Calculations on tetragonal Ti<sub>3</sub>Mn<sub>2</sub>Rh(0 0 1) surface [No. 123] with the study of adsorption in BEEF-vdW (on RPBE's structures) yield a BEEF-vdW ensemble uncertainty in the O adsorption energy of 0.26 eV.